Computed values

formula & space group & method & result \\
\hline
Ti$_4$AlO$_2$S & P$\bar{6}$m2, No. 187 & HSE12s & unit cell volume 97.07 Å³; number of atoms in the cell 8 \\
BiSbTe3 & R3m & PBE+D3(BJ) & unit cell volume (hexagonal axes) 485.5 Å³; number of atoms in the cell 15; volume per atom 32.37 Å³ \\
La$_4$V$_3$O$_{12}$(PO$_4$) & P1, No. 1 & DFT-r2SCAN & volume of the conventional unit cell 327.8 Å³; number of atoms in the cell 24 \\
WO$_2$Cl & Imm2, No. 44 & DFT-r2SCAN & cell volume V 290.9 Å³; number of formula units Z 4 \\
Hf$_2$ZrGa$_3$ & Cmmm, No. 65 & DFT-HSE06 & unit cell volume 221.0 Å³; number of formula units Z 2; volume per atom 18.42 Å³ \\
InGa$_5$PSb$_5$ & P3m1, No. 156 & DFT-PBEsol & volume of the unit cell (Z = 1) 337.1 Å³ \\
Mg$_2$HgZnS$_4$ & R3m, No. 160 & OFR2 & cell volume (hexagonal axes) 535.0 Å³; number of atoms in the cell 24 \\
W$_2$Ru & Cmmm, No. 65 & DFT-HSE06 & unit cell volume 181.4 Å³; number of formula units Z 4 \\
BaAgAuGeS$_4$ & C2, No. 5 & r2SCAN+rVV10 & conventional cell volume 383.8 Å³; number of atoms in the cell 16 \\
Ca$_3$InN$_3$ & Cmcm, No. 63 & DFT-r2SCAN & unit cell volume 478.2 Å³; number of atoms in the cell 28 \\
BaSb$_3$Te$_4$ & Pm$\bar{3}$m, No. 221 & DFT-PBEsol & cell volume 266.1 Å³; number of formula units Z 1 \\
LuBeF$_5$ & Pnma, No. 62 & DFT-r2SCAN & volume of the unit cell (Z = 4) 409.6 Å³ \\
PtGeSe & Pca2$_1$, No. 29 & DFT-PBEsol & unit cell volume (Z = 4) 218.6 Å³; volume per atom 18.22 Å³ \\
full-Heusler LuPd$_2$Pb & - & DFT-r2SCAN & conventional cell volume (16 atoms) 309.3 Å³ \\
NbAu & Cmme, No. 67 & DFT-r2SCAN & volume of the unit cell 141.1 Å³; number of formula units Z 4 \\
BaAg$_2$ZrTe$_4$ & I$\bar{4}$2m, No. 121 & DFT-r2SCAN & conventional cell volume (16 atoms) 555.4 Å³ \\